NaBr (110)/Pb2OClF (001) interface, lattice match 2 | r²SCAN+rVV10 with HSE06 band edges | valence band lineup (film measured from the substrate) -0.0734 eV | conduction band lineup (film measured from the substrate) 1.93 eV
BaCuIn (C2/m) | r²SCAN | theoretical VBM–CBM gap 0.00 eV
Mg5Au4Ga (P4/mmm) | r²SCAN | theoretical VBM–CBM gap 0.00 eV
SrPtGaAl2 (I4mm) | r²SCAN | volume-normalised absorption cross-section of a small spherical particle in water over 400–700 nm 20 μm²/μm³ | volume-normalised absorption cross-section of a small spherical particle in water over 700–1350 nm 4.6 μm²/μm³
PdPtSe2O6 (P-1), -3% uniaxial strain along [001] | r²SCAN+rVV10 | cell parameter a 3.939 angstrom | lattice constant b 5.968 angstrom | length of lattice vector c 6.432 angstrom | mass per unit volume 6.127 g cm⁻³ | mean nearest-neighbour distance 1.788 angstrom | minimum first-shell coordination distance d_min of Pd 2.020 angstrom
Fm-3m GeTe(100) on Imma Zn2SnO4(001) [spinel (100)] | r²SCAN+rVV10 with HSE06 band edges | valence band lineup (film measured from the substrate) 2.70 eV | conduction band lineup (film measured from the substrate) 0.16 eV
NiB3 (P21) | r²SCAN | formation energy -0.04 eV per atom
MoNi2Al3 (P4/mmm) | PET-OMat-S (machine-learned potential) | formation energy -0.46 eV per atom
AgGaSe2 (P-4m2), at 300 K | r²SCAN+rVV10 | phonon thermal conductivity 1.2 W m-1 K-1 | k_L (no isotope scattering) 1.2 W m-1 K-1 | lattice thermal conductivity κ_L for 100 nm grains 1.0 W m-1 K-1 | phonon thermal diffusivity D_ph 0.73 mm²/s | ρc_v 1.62 MJ/(m³ K) | anharmonic phonon line width in % of frequency (heat-capacity-weighted average) 6.7 [expt.: AgGaSe2 (chalcopyrite, I-42d): thermal conductivity = 1 W/(m K)]
MgCo2Si (P4/mmm) | r²SCAN | hyperbolic spectral bandwidth Δ(ħω) 0.00 eV | average imaginary part of the interband relative permittivity (800–2500 nm) 24
LiFe3Cl8 (C2/m) | r²SCAN+U+rVV10 | Weiss constant θ 23 K
platinum sesquisulfide (Pt2S3) (R-3m) | r²SCAN+rVV10 | formation energy -0.41 eV per atom
La6Sn3O2 (I4/mmm) | MACE-MPA-0 (machine-learned potential) | bulk modulus 51 GPa
VTa2TiN4 (P3m1) | WC | N(E) within ~0.2 eV of E_F 0.419 states/eV per atom
Ta3S4 (P63/m) | r²SCAN | Ta-site V_zz -8.02 ×10²¹ V/m² | tantalum electric field gradient (EFG) asymmetry parameter 0.17 | Ta quadrupolar coupling constant C_Q (absolute value) 615 MHz | frequency of the uppermost Ta NQR line 131 MHz
Te-Ge-Se glass (23 at.% Ge and 17 at.% Se, balance Te) | r²SCAN (remark: a learned potential made the glass) | static dielectric constant 22.570
Fr2NaLuI6 (Fm-3m) | r²SCAN+rVV10 | Fr-site V_zz 0.00 ×10²¹ V/m² | Na-site V_zz 0.00 ×10²¹ V/m² | Lu-site V_zz 0.00 ×10²¹ V/m² | I-site V_zz 16.8 ×10²¹ V/m² | iodine electric field gradient (EFG) asymmetry parameter 0.00 | I quadrupolar coupling constant C_Q (absolute value) 280 MHz
chromium aluminium carbide (Cr2AlC) (R-3m), (11-20) face, 5.6 Å film | HSE12s | electron work function 3.96 eV
Th7Rh3 (P63mc) | BLYP | cell parameter a 10.243 angstrom | length of lattice vector c 6.448 angstrom [expt.: a = 10.031, c = 6.287 Å (D102)]
Mn2Sn3O8 (C2/m), (110) surface, ending in O over O and Mn | r²SCAN+U | surface energy per unit area 1.19 J m⁻²
Ag2Pd(SO4)2 (P-1) | r²SCAN + SOC | hole-band spin splitting 0.00 meV | spin-splitting parameter α of the valence band 0.00 eV Å | magnitude of the conduction-band spin splitting 0.00 meV | spin-splitting coefficient α_CB 0.00 eV Å
Si-B-O glass (cation ratio Si:B = 84:16) | r²SCAN+rVV10 (remark: a learned potential made the glass) | mass density ρ_m 2.142 g cm⁻³ | elastic modulus (E) 55.685 GPa | average cation coordination 3.826 | average nearest-neighbor bond length 1.587 angstrom | energy of formation from the elements -2.908 eV per atom
Ir3Cu (R-3m) | r²SCAN | intraband plasma frequency Ω_p 7.7 eV | root-mean-square Fermi velocity 0.68 ×10⁶ m/s | electron–phonon coupling-weighted log-average phonon energy ħω_log 17 meV | coupling-weighted RMS phonon energy 18 meV | electron-phonon coupling constant λ times mean square phonon energy 100 meV² | λ-weighted median phonon energy 18 meV
K3PaGe2Te6 (C2/m) | r²SCAN+rVV10 | ⟨V_Bader⟩(K) 22.5 Å^3 | ⟨V_Bader⟩(Pa) 22.5 Å^3 | ⟨V_Bader⟩(Ge) 20.6 Å^3 | ⟨V_Bader⟩(Te) 45.9 Å^3
MgZr2N3 (Pnma) | r²SCAN | reflection dip wavelength λ_dip 530 nm | reflectance at the dip 7 %
FeCo2Ir6 (P-31m) | DFT-LDA (remark: not the ground state) | N(E) within ~0.4 eV of E_F 1.213 states/eV per atom | near-E_F spin polarization -6.40 % | largest on-site spin moment 2.388 Bohr magnetons
hafnium(IV) oxide (HfO2) (Pca21), silicon-vacancy pair (Si_Hf–V_Hf) | HSE (remark: the host may rearrange around Si_Hf–v_Hf(-2); Si_Hf–v_Hf(-4) may not be converged) | (4−/2−) transition level above the valence band 1.90 eV | (4−/2−) transition level below the conduction band 4.19 eV
V4CP2N (P-3m1) | r²SCAN | C-site V_zz 0.38 ×10²¹ V/m² | carbon electric field gradient (EFG) asymmetry parameter 0.00 | P-site V_zz -3.73 ×10²¹ V/m² | phosphorus electric field gradient (EFG) asymmetry parameter 0.00 | N-site V_zz 0.24 ×10²¹ V/m² | nitrogen electric field gradient (EFG) asymmetry parameter 0.00
CaMg4 (I4/m) | r²SCAN | CIELAB lightness 93 | CIELAB red-green coordinate a* 0.00 | color parameter b* 2 | C*_ab 2
L21 Ir2MnGa | r²SCAN | formation energy -0.50 eV per atom
L21 TmPd2Sn | r²SCAN | phonon energy at 50% accumulation of the 77 K electrical resistivity 5.2 meV
Y3AlC3 (Pmma) | r²SCAN+rVV10 | bare Drude plasma energy 3.26 eV | minimum unscreened ħω_p over polarizations 2.31 eV | position of the lowest plasmon resonance 14.57 eV | solar absorptance at zero transmittance 54 % | visible light transmission (VLT) through a 10 nm film 39 % | hyperbolic spectral bandwidth Δ(ħω) 0.00 eV